DFT results

Q: What does N12 give for CaRuZn [Imma]?
A: The volume of the unit cell (Z = 4) is 213.5 Å³.

Task: estimate the PBE+D3(BJ) result for SSe$_7$W$_4$ [Pm].
Answer: volume of the unit cell 234.9 Å³ and number of formula units Z 1

Q: What does r2SCAN+rVV10 give for Hg2CdSe2S [Cm]?
A: The volume of the unit cell is 331.4 Å³, the number of formula units Z is 2 and the volume per atom is 27.62 Å³.

Q: What does rev-vdW-DF2 give for F$_4$H$_3$NO$_2$ [Cm]?
A: The volume of the unit cell (Z = 2) is 267.8 Å³.

Q: What does DFT (r2SCAN) give for CuBiF4 [R-3m]?
A: The volume of the unit cell (hexagonal axes) is 252.8 Å³ and the number of formula units Z is 3.

Task: estimate the rev-vdW-DF2 result for Be$_3$S$_2$Se [C2/m].
Answer: volume of the unit cell (Z = 4) 399.2 Å³ and volume per atom 16.63 Å³

Q: What does DFT (r2SCAN) give for SbAsSe3 [P21/c]?
A: The volume of the unit cell is 595.2 Å³ and the number of atoms in the cell is 20.

Task: estimate the SevenNet-0 (machine-learned potential) result for O$_4$SiTi [C2].
Answer: volume of the unit cell 502.1 Å³ and number of formula units Z 4

Task: estimate the PET-OMat-S (machine-learned potential) result for AlCu$_2$Ni$_2$ [I4/mmm].
Answer: volume of the unit cell (10 atoms) 116.4 Å³

Q: What does SevenNet-l3i5 (machine-learned potential) give for C$_2$Ge$_7$Si$_5$ [R3m]?
A: The volume of the unit cell (hexagonal axes) is 797.3 Å³ and the number of formula units Z is 3.

Task: estimate the PBE+D3(BJ) result for WZrS2Te2 [Pm].
Answer: volume of the unit cell 280.7 Å³ and number of atoms in the cell 12

Task: estimate the PBEsol+D3 result for Al$_2$As$_2$InP [P3m1].
Answer: volume of the unit cell 141.5 Å³, number of atoms in the cell 6 and volume per atom 23.58 Å³